Within r²SCAN, Co3KSe6 (space group Cm) is found to have a total magnetic moment of 0.00 μB per formula unit.
Within r2SCAN+rVV10, CaIn2Pd (space group Cmcm) is found to have a magnetic moment per formula unit of 0.00 μB.